r2SCAN+rVV10 predicts that CsGe$_{2}$Cl$_{5}$ [No. 140] has a distance to the convex hull of 15 meV per atom, an energy of cohesion of 3.28 eV/atom and a theoretical density of 3.30 g/cm3. r2SCAN+rVV10 gives Na$_{3}$BaEu$_{2}$BiSb$_{2}$ [No. 38] a distance to the convex hull of 8 meV per atom, an energy of cohesion of 3.03 eV/atom, a theoretical density of 5.54 g/cm3 and a formation energy with SOC of -0.961 eV/atom. r2SCAN+rVV10 predicts that Ag$_{2}$U$_{3}$Se$_{8}$ [No. 2] has a distance to the convex hull of 81 meV per atom, an energy of cohesion of 4.56 eV/atom, a theoretical density of 7.10 g/cm3 and a formation energy with SOC of -1.038 eV/atom. r2SCAN+U gives ZnNiCr$_{4}$O$_{8}$ [No. 8] a distance to the convex hull of 12 meV per atom and a theoretical density of 5.28 g/cm3. r2SCAN meta-GGA predicts that Ag$_{2}$PbCuF$_{8}$ [No. 2] has a distance to the convex hull of 48 meV per atom, an energy of cohesion of 3.35 eV/atom, a theoretical density of 6.02 g/cm3 and a formation energy with SOC of -1.698 eV/atom. r2SCAN meta-GGA gives Fr2Cd2O3 [C2/m] a distance to the convex hull of 2 meV per atom, a theoretical density of 7.55 g/cm3 and a formation energy with SOC of -1.188 eV/atom. r2SCAN+rVV10 predicts that Pb$_{4}$SeS$_{3}$ [No. 65] has a distance to the convex hull of 5 meV per atom, an energy of cohesion of 3.71 eV/atom, a theoretical density of 7.75 g/cm3 and a formation energy with SOC of -0.549 eV/atom. r2SCAN meta-GGA predicts that NaGaSbH [No. 156] has a distance to the convex hull of 15 meV per atom, an energy of cohesion of 2.52 eV/atom, a theoretical density of 4.15 g/cm3 and a formation energy with SOC of -0.321 eV/atom. r2SCAN+rVV10 gives Rb$_{2}$MgBr$_{3}$Cl [No. 71] a distance to the convex hull of 7 meV per atom, an energy of cohesion of 3.32 eV/atom and a theoretical density of 3.53 g/cm3. r2SCAN+rVV10 predicts that LiMgBrCl$_{2}$ [No. 11] has a distance to the convex hull of 20 meV per atom, an energy of cohesion of 3.52 eV/atom and a theoretical density of 2.77 g/cm3. r2SCAN+rVV10 gives C$_{21}$H$_{16}$Cl$_{2}$O [No. 15] a distance to the convex hull of 189 meV per atom, an energy of cohesion of 5.18 eV/atom and a theoretical density of 1.48 g/cm3. r2SCAN+rVV10 gives Cs$_{3}$NdPm$_{2}$S$_{6}$ [No. 12] (remark: 4f levels left out) a distance to the convex hull of 3 meV per atom and a theoretical density of 4.65 g/cm3.